First-principles data

We ran PBEsol+SOC on AsCo2MgP (space group Fmm2) and found that its density of states within about 0.4 eV of the Fermi energy is 0.625 states/eV per atom and its mixing enthalpy with respect to I4/mmm MgCo2P2 and I4/mmm MgCo2As2 is 9.429 meV atom⁻¹.